First-principles data

| Compound | Space group | Functional | Remark | Result |
|---|---|---|---|---|
| C15 HfZn2 | Fd-3m | PBEsol | - | total spin moment 0.61 μB per formula unit |
| Gd4S4Se3 | #12 | r²SCAN+rVV10 | - | magnetic moment 0.00 μB/formula unit |
| Be2TiW | #225 | PBEsol | - | total magnetic moment 0.00 μB per formula unit |
| Ag8Ga7O16Pd | #12 | HSE06 | - | magnetic moment per formula unit 0.00 μB |
| AuV3 | #65 | r2SCAN | - | total spin moment 0.00 μB/formula unit |
| MoFeIr2 | Pmmm | AM05 | not the ground state | total magnetic moment 2.32 μB per formula unit |
| Pd4Y3 | #148 | r2SCAN | - | total spin moment 0.00 μB/formula unit |
| UN | R-3m | r²SCAN+rVV10 | - | total magnetic moment per formula unit 0.00 μB |
| MnSnV6 | #200 | r2SCAN | - | total spin moment 0.26 μB/formula unit |
| TaFe5Al4 | P4/mmm | r2SCAN | - | magnetic moment 0.00 μB/formula unit |
| Mg3AsP | P-3m1 | r2SCAN | - | total spin moment 0.00 μB per formula unit |
| CuErO8W2 | #13 | r2SCAN | 4f moments left out | total magnetic moment per formula unit 0.00 μB |
| Pb3PdVO6 | R-3c | PBE+U | another spin order may be lower | total magnetic moment 2.10 μB per formula unit |
| BiGaO6Te | #149 | PBE0 | - | magnetic moment 0.00 μB/formula unit |
| Pd2Pt3Ga | Cm | r2SCAN | - | net moment 0.00 μB/formula unit |
| MoO2Sc | #15 | r²SCAN+U | - | net magnetic moment 0.00 μB per formula unit |
| cesium sodium iron chloride double perovskite | #225 | PBEsol+SOC | other calculations of this phase find no net moment | magnetic moment 5.00 μB/formula unit |
| Be8LiRh | #187 | PBE | - | total spin moment per formula unit 0.00 μB |
| BeGa2N4Si | #33 | r2SCAN | - | total magnetic moment 0.00 μB per formula unit |
| FNiSb | #59 | r2SCAN | - | total magnetic moment per formula unit 0.2 μB |
| Co2Fe2Ni | #160 | TPSS | another spin order may be lower | total magnetic moment 8.95 μB per formula unit |
| BCNa | #194 | HSE06 | - | net moment per formula unit 0.00 μB |
| AgPdTh4 | #97 | r²SCAN+rVV10 | - | total spin moment 0.00 μB per formula unit |
| Ba2CuGe2O7 | P-421m | r2SCAN | - | total magnetic moment per formula unit 0.00 μB |